Calculated properties

compound & symmetry & theory & result \\
\hline
Mg1 Pd1 Si2 Sr1 & I-4m2 & DFT-LDA & conventional cell volume (Z = 2) 187.9 Å³ \\
vacancy-ordered double perovskite Rb$_{2}$TiCl$_{6}$ & Fm-3m & DFT (r2SCAN) & conventional cell volume (Z = 4) 1002 Å³; volume per atom 27.82 Å³ \\
Co6 Nb1 Ta1 & Amm2 & DFT (PBE) & conventional cell volume 191.4 Å³; number of formula units Z 2; volume per atom 11.96 Å³ \\
W5B21 & P63/m & revPBE & conventional cell volume 451.4 Å³; number of atoms in the cell 52 \\